AlIr₂O₆ (C2/m), (010) slab by DFT-r2SCAN => E_surf 1.63 J/m2
orthorhombic triiron boride (Pnma), (010) slab, top layer Fe, then FeB by DFT-r2SCAN => E_surf 2.98 J/m2
AuZn₂Ga (P4/mmm), (110) slab, film thickness 9.8 Å by DFT-HSE06 (remark: doubtful: it includes the strain energy of another functional's geometry) => E_surf 0.40 J/m2
La₆AgGa (I4/mmm), (100) slab, film thickness 8.0 Å by DFT-PBEsol => E_surf 0.82 J/m2
mercury(II) telluride (F4̄3m), (211) slab by r2SCAN+rVV10 => E_surf 0.30 J/m2
CoAsTe (P2₁3), (001) slab, film thickness 5.9 Å by SCAN+rVV10 (remark: doubtful: it includes the strain energy of another functional's geometry) => E_surf 1.01 J/m2
Zr4AlC2 (Cmcm), (001) surface by DFT-r2SCAN => E_surf 1.87 J/m2
AuRhS₂ (P6₃/mmc), (101̄0) slab by r2SCAN+rVV10 => E_surf 0.86 J/m2
wurtzite gallium monoarsenide (P6₃mc), (213̄0) slab, top layer GaAs, then GaAs by DFT-r2SCAN => E_surf 0.64 J/m2 [experimental value: GaAs (F-43m): surface energy 0.73 J/m² (single crystal, (110) face, indentation bend fracture)]
Mg₂RhIrIn₂ (P4₂/nnm), (210) slab by DFT (LDA) (remark: perhaps lowered by a distortion) => E_surf 1.50 J/m2
Al₁₇O₂₁N₃ (Cm), (211̄) slab by r2SCAN+rVV10 => E_surf 2.15 J/m2
MgSnN2 (Pna21), (320) surface by r2SCAN+rVV10 (remark: may be polar) => E_surf 2.06 J/m2